DFT results

We ran r2SCAN+rVV10 on LiGaNb2Se4Cl3(0001) surface [R3, No. 146] and found that its WF is 5.8 eV.

When the (001) surface plane of Sc3Ni4Si4 (scandium nickel silicide) [Immm, No. 71] (top layer Sc, then 2 Ni) is calculated with DFT-r2SCAN, the WF is 3.2 eV.

We ran DFT-r2SCAN on Ti3C2N(001) surface [Immm, No. 71] (top layer half a plane of TiN, then TiC) and found that its WF is 3.0 eV.

When the (130) surface of Sc2Pt4Al3 [Cmce] is calculated with DFT-r2SCAN, the WF is 4.2 eV.